Cs2MgInSb2 (Ibam) by r2SCAN+rVV10 -> bare intraband plasma frequency ħω_p 2.21 eV, minimum unscreened plasma energy over polarizations 0.11 eV, lowest bulk plasmon energy 0.82 eV, interband threshold energy Eib 1.01 eV, photon-energy span of the clear window above the plasmon 0.19 eV, solar absorptance at zero transmittance 65 %
La₂ZnTi₂O₈ (P-4m2, tetragonal), n-type conduction by HSE06 + spin-orbit coupling -> thermoelectric power (TEP) at 600 K with doping of 1e+18 per cubic centimetre -626 μV/K, thermoelectric power (TEP) at 600 K with doping of 1e+19 per cubic centimetre -428 μV/K, thermoelectric power (TEP) at 600 K with doping of 1e+20 per cubic centimetre -230 μV/K, thermoelectric power (TEP) at 600 K with doping of 1e+21 per cubic centimetre -57 μV/K
Hg4SSe2Te (Pmm2), at 2 GPa by r²SCAN -> a-axis length 4.344 Å, length of lattice vector b 8.697 Å, unit-cell edge length c 6.136 Å, D_calc 8.022 g cm⁻³, average distance from each atom to its closest neighbor 2.614 Å, Hg-site bond length averaged over the 4 nearest neighbours 2.665 Å
K₂HfF₄BrCl (Cm, monoclinic) by r²SCAN (remark: without LO-TO splitting) -> top zone-centre optical mode 576 1/cm